DFT results

1. SrY5P2S4 (P-3m1): r²SCAN G-modulus 55 GPa, Young's modulus E 135 GPa
2. monoclinic PaInSrO5 (C2/c): r2SCAN shifted to the HSE06 gap direct absorption onset at α = 1 μm⁻¹ 4.81 eV, calculated absorption onset relative to the band gap 0.46 eV, direct absorption onset at α = 10 μm⁻¹ 5.49 eV, direct absorption coefficient at 589 nm 0.00 per μm, limiting efficiency of a 0.5-micrometre-thick solar cell based on the direct absorption spectrum 0.0 %
3. orthorhombic CoLa2C4 (Ibam): r²SCAN avg. Bader charge (La) 1.71 e, avg. Bader charge (Co) 0.47 e, avg. Bader charge (C) -0.97 e
4. orthorhombic Co2WB4 (Immm): HSE lowest optical phonon frequency at Γ (imaginary shown as negative) 147.7 cm-1
5. tetragonal Au4Sc (I4/m), (001) facet, 8.1 Å slab: HSE03 (remark: doubtful: it includes the strain energy of another functional's geometry) γ_surf 1.4 J/m2
6. cubic tungsten triselenide (WSe3) (Im-3): HSE mean atomic volume 22 Å³/atom
7. orthorhombic CoVScB6 (Pmma): r²SCAN G-modulus 212 GPa, Young's modulus E 498 GPa
8. Ti2NbZn (I4/mmm): HSE calculated bandgap 0.0 eV
9. trigonal RaP2O6 (P-31m): GGA-PBEsol (remark: doubtful) hole conductivity effective mass (directional harmonic mean) 2.389 m_e
10. trigonal HgBiNaF6 (P3): r²SCAN m_e* in the ab plane 5.8 m_e, electron effective mass m_e* along the c direction 1.3 m_e
11. hexagonal Ni6ScSi6 (P6/mmm): r²SCAN interband contribution to ε_2 at 0.5 eV 78, interband contribution to ε_2 at 0.75 eV 50, interband contribution to ε_2 at 1 eV 19, interband contribution to ε_2 at 1.25 eV 18, interband contribution to ε_2 at 1.5 eV 18, interband contribution to ε_2 at 2 eV 21
12. rhombohedral Zn7Sr2 (R-3m): r²SCAN density of states at the Fermi level 0.40 per eV per atom
13. trigonal Gd2S2Te (P-3m1): PET-OMat-S (machine-learned potential) (remark: without LO-TO splitting) maximum zone-center phonon frequency (no LO-TO splitting) 259 cm-1
14. Ca2SiSe4 (Pnma), (100) surface: r2SCAN+rVV10 γ_surf 0.6 J/m2
15. Ba2Pd (I4/mmm), on the lattice of Sr2Pd: HSE lowest optical phonon frequency at Γ (imaginary shown as negative) 36.39 cm-1
16. orthorhombic Cd2(C4O4)(OH)2 (Pbca): r2SCAN+rVV10 energy above hull (E_hull) 245 meV atom⁻¹, cohesive energy 4.86 eV/atom, crystal density 3.93 g cm⁻³